Computed values

Crystal, Symmetry, System, Functional, Remark, Substitution energy [eV]
Ti₂CAs, R3̄m, "substitutional Nb on the Ti site, on 1 of 14 sublattice sites", r²SCAN+rVV10, -, 0.58
chalcopyrite AgInSe2, I-42d, "V substituting for In, 1 in 8", r2SCAN, -, -0.02
β-WB, Cmcm, "Ti substituting for W, 1 in 14", mBEEF, doubtful: it includes the strain energy of another functional's geometry, -2.18
VPd₄Cu₃ intermetallic, Pmma, "substitutional Mo on the vanadium site, on 1 of 4 sublattice sites", PBEsol, -, 0.87
CdSnGeO4, Pmc21, "Si substituting for Ge, 1 in 4", r2SCAN, doubtful: it includes the strain energy of another functional's geometry, -1.02
RbBaBr3, Pmmn, "Cs substituting for Rb, 1 in 6", r²SCAN+rVV10, doubtful: it includes the strain energy of another functional's geometry, -0.17
chalcopyrite zinc tin arsenide, -, "substitutional Si on the As site, on 1 of 16 sublattice sites", optB86b-vdW, doubtful: it includes the strain energy of another functional's geometry, 1.12
NiAu₃ intermetallic, P4/mmm, "substitutional Li on the Au site (next to 12 Au), on 1 of 24 sublattice sites", r2SCAN, -, -1.33
tellurium (Te), Pm3̄m, "substitutional Se, on 1 of 64 sublattice sites", PBEsol, -, 0.13
ZnTi₃CN, P3̄m1, "substitutional Si on the C site, on 1 of 8 sublattice sites", HSE06, -, 4.05
A15 PtV₃, Pm3̄n, "substitutional Nb on the vanadium site, on 1 of 24 sublattice sites", r²SCAN+SOC, doubtful: it includes the strain energy of another functional's geometry, 0.31
CaCs₂Cl₂I₂, I4/mmm, "substitutional Te on the I site, on 1 of 10 sublattice sites", PBEsol+D3(BJ), doubtful: it includes the strain energy of another functional's geometry, 3.34